[DFT-r2SCAN] Al4Ag2La [Cmmm]: intraband plasma frequency = 5.40 eV, Fermi-surface rms average of v_F = 7.50 ×10⁵ m/s, ρ_0λ product = 13.7 ×10⁻¹⁶ Ω m², smallest intraband plasma frequency = 3.31 eV, ω_p,max = 6.43 eV, product of bulk resistivity and mean free path (ρ_0λ) along the optimal axis = 10.0 ×10⁻¹⁶ Ω m²
[DFT-r2SCAN] GaRh4MgSc2 [R-3m]: intraband plasma frequency = 4.33 eV, Fermi-surface rms average of v_F = 5.61 ×10⁵ m/s, ρ_0λ product = 15.7 ×10⁻¹⁶ Ω m², smallest intraband plasma frequency = 4.31 eV, ω_p,max = 4.33 eV, product of bulk resistivity and mean free path (ρ_0λ) along the optimal axis = 15.5 ×10⁻¹⁶ Ω m²
[DFT-r2SCAN] AlGaNb4C2 [P-6m2]: intraband plasma frequency = 4.58 eV, Fermi-surface rms average of v_F = 5.25 ×10⁵ m/s, ρ_0λ product = 13.6 ×10⁻¹⁶ Ω m², smallest intraband plasma frequency = 2.41 eV, ω_p,max = 5.34 eV, product of bulk resistivity and mean free path (ρ_0λ) along the optimal axis = 10.2 ×10⁻¹⁶ Ω m²
[DFT-r2SCAN] Ga2AgCuY2 [P3m1]: intraband plasma frequency = 3.73 eV, Fermi-surface rms average of v_F = 5.36 ×10⁵ m/s, ρ_0λ product = 20.3 ×10⁻¹⁶ Ω m², smallest intraband plasma frequency = 3.47 eV, ω_p,max = 4.18 eV, product of bulk resistivity and mean free path (ρ_0λ) along the optimal axis = 14.0 ×10⁻¹⁶ Ω m²
[DFT-r2SCAN] UY3Li4S8 [R-3m]: intraband plasma frequency = 0.38 eV, Fermi-surface rms average of v_F = 1.71 ×10⁵ m/s, ρ_0λ product = 678 ×10⁻¹⁶ Ω m², smallest intraband plasma frequency = 0.28 eV, ω_p,max = 0.42 eV, product of bulk resistivity and mean free path (ρ_0λ) along the optimal axis = 542 ×10⁻¹⁶ Ω m²
[DFT-r2SCAN] Ni9FeTa2 [P4/mmm]: intraband plasma frequency = 2.51 eV, Fermi-surface rms average of v_F = 2.01 ×10⁵ m/s, ρ_0λ product = 18.6 ×10⁻¹⁶ Ω m², smallest intraband plasma frequency = 1.96 eV, ω_p,max = 2.74 eV, product of bulk resistivity and mean free path (ρ_0λ) along the optimal axis = 15.3 ×10⁻¹⁶ Ω m²
[DFT-r2SCAN] Rh5Mn [Amm2]: intraband plasma frequency = 4.15 eV, Fermi-surface rms average of v_F = 2.57 ×10⁵ m/s, ρ_0λ product = 8.02 ×10⁻¹⁶ Ω m², smallest intraband plasma frequency = 3.28 eV, ω_p,max = 4.72 eV, product of bulk resistivity and mean free path (ρ_0λ) along the optimal axis = 6.67 ×10⁻¹⁶ Ω m²
[DFT-r2SCAN] Pd5Mg4Sb4 [R3m]: intraband plasma frequency = 4.72 eV, Fermi-surface rms average of v_F = 6.82 ×10⁵ m/s, ρ_0λ product = 15.7 ×10⁻¹⁶ Ω m², smallest intraband plasma frequency = 3.46 eV, ω_p,max = 5.23 eV, product of bulk resistivity and mean free path (ρ_0λ) along the optimal axis = 12.8 ×10⁻¹⁶ Ω m²
[DFT-r2SCAN] TaHfN [P3m1]: intraband plasma frequency = 3.59 eV, Fermi-surface rms average of v_F = 5.88 ×10⁵ m/s, ρ_0λ product = 24.0 ×10⁻¹⁶ Ω m², smallest intraband plasma frequency = 3.29 eV, ω_p,max = 4.12 eV, product of bulk resistivity and mean free path (ρ_0λ) along the optimal axis = 19.8 ×10⁻¹⁶ Ω m²
[DFT-r2SCAN] ZrSc4N5 [Immm]: intraband plasma frequency = 4.23 eV, Fermi-surface rms average of v_F = 7.54 ×10⁵ m/s, ρ_0λ product = 21.3 ×10⁻¹⁶ Ω m², smallest intraband plasma frequency = 3.64 eV, ω_p,max = 4.57 eV, product of bulk resistivity and mean free path (ρ_0λ) along the optimal axis = 18.5 ×10⁻¹⁶ Ω m²
[r2SCAN+rVV10] Bi3Ag2Sr3 [Cmcm]: intraband plasma frequency = 1.92 eV, Fermi-surface rms average of v_F = 3.81 ×10⁵ m/s, ρ_0λ product = 53.0 ×10⁻¹⁶ Ω m², smallest intraband plasma frequency = 1.74 eV, ω_p,max = 2.15 eV, product of bulk resistivity and mean free path (ρ_0λ) along the optimal axis = 41.1 ×10⁻¹⁶ Ω m²
[DFT-r2SCAN] In2ScF6 [P-1]: intraband plasma frequency = 2.93 eV, Fermi-surface rms average of v_F = 9.54 ×10⁵ m/s, ρ_0λ product = 54.5 ×10⁻¹⁶ Ω m², smallest intraband plasma frequency = 0.26 eV, ω_p,max = 5.03 eV, product of bulk resistivity and mean free path (ρ_0λ) along the optimal axis = 18.5 ×10⁻¹⁶ Ω m²
[DFT-r2SCAN] Au2Cu2Si [Fmm2]: intraband plasma frequency = 3.83 eV, Fermi-surface rms average of v_F = 8.00 ×10⁵ m/s, ρ_0λ product = 28.4 ×10⁻¹⁶ Ω m², smallest intraband plasma frequency = 3.34 eV, ω_p,max = 4.12 eV, product of bulk resistivity and mean free path (ρ_0λ) along the optimal axis = 25.6 ×10⁻¹⁶ Ω m²
[DFT-r2SCAN] U2Ni3CuSi4 [P-4m2]: intraband plasma frequency = 2.05 eV, Fermi-surface rms average of v_F = 1.99 ×10⁵ m/s, ρ_0λ product = 25.9 ×10⁻¹⁶ Ω m², smallest intraband plasma frequency = 1.39 eV, ω_p,max = 2.31 eV, product of bulk resistivity and mean free path (ρ_0λ) along the optimal axis = 22.0 ×10⁻¹⁶ Ω m²
[r2SCAN+U] Am2CeO4 [Pbam]: intraband plasma frequency = 0.66 eV, Fermi-surface rms average of v_F = 0.46 ×10⁵ m/s, ρ_0λ product = 65.5 ×10⁻¹⁶ Ω m², smallest intraband plasma frequency = 0.62 eV, ω_p,max = 0.72 eV, product of bulk resistivity and mean free path (ρ_0λ) along the optimal axis = 56.8 ×10⁻¹⁶ Ω m²
[DFT-r2SCAN] FeWTi2 [P4/mmm]: intraband plasma frequency = 4.79 eV, Fermi-surface rms average of v_F = 3.51 ×10⁵ m/s, ρ_0λ product = 8.32 ×10⁻¹⁶ Ω m², smallest intraband plasma frequency = 2.73 eV, ω_p,max = 5.54 eV, product of bulk resistivity and mean free path (ρ_0λ) along the optimal axis = 6.23 ×10⁻¹⁶ Ω m²
[DFT-r2SCAN] AlInHfSc [P4mm]: intraband plasma frequency = 4.06 eV, Fermi-surface rms average of v_F = 4.38 ×10⁵ m/s, ρ_0λ product = 14.3 ×10⁻¹⁶ Ω m², smallest intraband plasma frequency = 2.81 eV, ω_p,max = 4.56 eV, product of bulk resistivity and mean free path (ρ_0λ) along the optimal axis = 11.7 ×10⁻¹⁶ Ω m²
[DFT-r2SCAN] CrLi2S3 [C2/c]: intraband plasma frequency = 0.85 eV, Fermi-surface rms average of v_F = 1.48 ×10⁵ m/s, ρ_0λ product = 115 ×10⁻¹⁶ Ω m², smallest intraband plasma frequency = 0.79 eV, ω_p,max = 0.94 eV, product of bulk resistivity and mean free path (ρ_0λ) along the optimal axis = 105 ×10⁻¹⁶ Ω m²
[r2SCAN+rVV10] Bi2SbSe4 [C2/m]: intraband plasma frequency = 2.67 eV, Fermi-surface rms average of v_F = 5.47 ×10⁵ m/s, ρ_0λ product = 39.5 ×10⁻¹⁶ Ω m², smallest intraband plasma frequency = 1.41 eV, ω_p,max = 3.14 eV, product of bulk resistivity and mean free path (ρ_0λ) along the optimal axis = 28.2 ×10⁻¹⁶ Ω m²
[DFT-r2SCAN] AgTaSc2 [P4/mmm]: intraband plasma frequency = 4.18 eV, Fermi-surface rms average of v_F = 3.67 ×10⁵ m/s, ρ_0λ product = 11.1 ×10⁻¹⁶ Ω m², smallest intraband plasma frequency = 3.68 eV, ω_p,max = 4.41 eV, product of bulk resistivity and mean free path (ρ_0λ) along the optimal axis = 10.1 ×10⁻¹⁶ Ω m²
[DFT-r2SCAN] Ni2Pd6Pt [C2/m]: intraband plasma frequency = 4.56 eV, Fermi-surface rms average of v_F = 3.51 ×10⁵ m/s, ρ_0λ product = 11.0 ×10⁻¹⁶ Ω m², smallest intraband plasma frequency = 4.28 eV, ω_p,max = 4.72 eV, product of bulk resistivity and mean free path (ρ_0λ) along the optimal axis = 9.41 ×10⁻¹⁶ Ω m²
[DFT-r2SCAN] Ag4PdSr [F-43m]: intraband plasma frequency = 4.85 eV, Fermi-surface rms average of v_F = 8.50 ×10⁵ m/s, ρ_0λ product = 17.9 ×10⁻¹⁶ Ω m²
[DFT-r2SCAN] SnCo4Ti3 [P4/mmm]: intraband plasma frequency = 2.77 eV, Fermi-surface rms average of v_F = 3.18 ×10⁵ m/s, ρ_0λ product = 21.4 ×10⁻¹⁶ Ω m², smallest intraband plasma frequency = 2.59 eV, ω_p,max = 3.10 eV, product of bulk resistivity and mean free path (ρ_0λ) along the optimal axis = 16.7 ×10⁻¹⁶ Ω m²
[DFT-r2SCAN] Ni3Ca2Si2 [Pmma]: intraband plasma frequency = 3.02 eV, Fermi-surface rms average of v_F = 3.21 ×10⁵ m/s, ρ_0λ product = 18.9 ×10⁻¹⁶ Ω m², smallest intraband plasma frequency = 1.35 eV, ω_p,max = 4.12 eV, product of bulk resistivity and mean free path (ρ_0λ) along the optimal axis = 11.1 ×10⁻¹⁶ Ω m²